## LiSc2Be3Si3 [P63/mcm]
DFT (r2SCAN) results
volumetric mass density: 2.64 g cm⁻³
crystal binding energy relative to isolated atoms: 4.27 eV per atom
electronic DOS g(EF): 0.40 per eV per atom

## KSr3UO6 [#167]
DFT (r2SCAN) results
volumetric mass density: 5.78 g cm⁻³
formation energy with respect to competing phases: 54 meV atom⁻¹
crystal binding energy relative to isolated atoms: 5.67 eV per atom

## Cs5AuSn4 [#82]
DFT-PBE results
volumetric mass density: 4.34 g cm⁻³
formation energy with respect to competing phases: 26 meV atom⁻¹
crystal binding energy relative to isolated atoms: 2.23 eV per atom

## BeV2O6 [P43212]
DFT (r2SCAN) results
volumetric mass density: 2.57 g cm⁻³
formation energy with respect to competing phases: -9 meV atom⁻¹
crystal binding energy relative to isolated atoms: 5.92 eV per atom

## Ag2ZrSe3 [P31m]
DFT (r2SCAN) results
volumetric mass density: 6.23 g cm⁻³
crystal binding energy relative to isolated atoms: 3.97 eV per atom

## Pd3Tl2Se2 [#166]
r2SCAN+rVV10 results
volumetric mass density: 10.16 g cm⁻³
formation energy with respect to competing phases: -22 meV atom⁻¹
crystal binding energy relative to isolated atoms: 3.75 eV per atom
electronic DOS g(EF): 0.47 per eV per atom

## ZrPtSi [#62]
DFT (r2SCAN) results
volumetric mass density: 10.64 g cm⁻³
formation energy with respect to competing phases: -119 meV atom⁻¹
crystal binding energy relative to isolated atoms: 6.58 eV per atom
electronic DOS g(EF): 0.09 per eV per atom

## Sr3Ga2P4 [Pnnm]
DFT (r2SCAN) results
volumetric mass density: 3.86 g cm⁻³
formation energy with respect to competing phases: 25 meV atom⁻¹
crystal binding energy relative to isolated atoms: 3.76 eV per atom
experimental value: Sr3Ga2P4 (monoclinic, C2/c): density 3.931 g/cm³ (single crystal, 200 K, X-ray density)

## FePd3H [#221]
DFT (r2SCAN) results
volumetric mass density: 10.29 g cm⁻³
formation energy with respect to competing phases: 15 meV atom⁻¹
crystal binding energy relative to isolated atoms: 3.99 eV per atom
electronic DOS g(EF): 0.26 per eV per atom

## Ba2SnBr6 [#164]
r2SCAN+rVV10 results
volumetric mass density: 4.16 g cm⁻³
formation energy with respect to competing phases: 147 meV atom⁻¹
crystal binding energy relative to isolated atoms: 3.70 eV per atom

## ReC2 [#194]
DFT-PBEsol results
volumetric mass density: 12.23 g cm⁻³
mean NN distance: 2.116 Å
lattice parameter along the a axis: 3.138 Å
c: 6.698 Å
average of the 3 shortest interatomic distances from the C site: 2.116 Å

## Zr5Pd2Au8Zn5 [#139]
DFT-PBE results
volumetric mass density: 11.93 g cm⁻³
formation energy with respect to competing phases: 18 meV atom⁻¹
crystal binding energy relative to isolated atoms: 3.93 eV per atom
electronic DOS g(EF): 0.55 per eV per atom

## rock-salt CdTe [Fm-3m]
DFT-PBEsol results
volumetric mass density: 7.371 g cm⁻³
mean NN distance: 3.001 Å
lattice parameter along the a axis: 6.003 Å
shortest interatomic distance involving Cd: 3.001 Å
experimental value: CdTe (F-43m): density 5.8 g/cm³ (approximate, rounded value)

## Na3Ni5O10Br2 [#1]
r2SCAN+U results
volumetric mass density: 3.83 g cm⁻³

## NpPd2Ge2 [#139], nonmagnetic calculation
DFT (r2SCAN) results
volumetric mass density: 10.93 g cm⁻³
crystal binding energy relative to isolated atoms: 4.28 eV per atom
electronic DOS g(EF): 1.542 per eV per atom

## Cs2Co2O5 [#12]
r2SCAN+U results
volumetric mass density: 3.66 g cm⁻³